Simulation summary

r2SCAN predicts that Au2ThP2 [#141] has a ΔEf of -0.73 eV atom⁻¹.